Simulation summary

## KPuGe2Br8 [P-1]
r²SCAN+rVV10 shifted to the HSE06 gap results
refractive index at long wavelengths: 1.92
electronic permittivity: 3.68
refractive index at 589 nm: 1.97
birefringence at long wavelengths: 0.105
birefringence at 589 nm: 0.125
Abbe number: 24

## CsLaSnBr6 [P312]
r²SCAN+rVV10 shifted to the HSE06 gap results
refractive index at long wavelengths: 1.85
electronic permittivity: 3.43
refractive index at 589 nm: 1.92
birefringence at long wavelengths: 0.036
birefringence at 589 nm: 0.048
Abbe number: 19